compound, space group, case, theory, result
orthorhombic LiSrAs, "Pnma, orthorhombic", "(010)-oriented surface, 9.0 Å thick layer", HSE06, avg. NN distance r_NN 2.746 Å; film thickness (nucleus to nucleus) 8.749 Å; minimum atomic pair distance r_min 2.560 Å
orthorhombic Mo3Ru4Al, "Cmmm, orthorhombic", lattice fixed to that of Ta3Ru4Al, r2SCAN, avg. NN distance r_NN 2.643 Å; average distance from the Mo site to its first coordination shell 2.860 Å
trigonal Rh3NiGa2, "P-3m1, trigonal", strained +0.75% in shear between [0001] and [11-20], r2SCAN, avg. NN distance r_NN 2.541 Å; shortest Ni–neighbor distance in the first coordination shell 2.575 Å; maximum first-shell bond length around nickel 2.944 Å
rhombohedral CoPt3, "R-3m, rhombohedral", "(11-20)-oriented surface, 4.1 Å thick layer", r2SCAN, avg. NN distance r_NN 2.544 Å; film thickness (nucleus to nucleus) 2.607 Å; minimum atomic pair distance r_min 2.312 Å